At the PBEsol level, rhombohedral MgZnO2 (space group #160) shows a min. optical phonon freq. at Γ (imag. as negative) of 117.2 cm⁻¹, a mean linear expansion coefficient α at 300 K of 4.724 ×10⁻⁶ K⁻¹, a macroscopic Grüneisen parameter at 300 K of 0.702, a Cp(300 K) of 76.80 J/(mol K) and a standard entropy at 298.15 K of 73.72 J/(mol K).
According to PBEsol, tetragonal LuNbO4 (space group #141) has a min. optical phonon freq. at Γ (imag. as negative) of 73.87 cm⁻¹, an average electronic part of the relative permittivity of 4.206, a mean linear expansion coefficient α at 300 K of 3.571 ×10⁻⁶ K⁻¹, a macroscopic Grüneisen parameter at 300 K of 0.657, a Cp(300 K) of 116.76 J/(mol K) and a standard entropy at 298.15 K of 141.00 J/(mol K).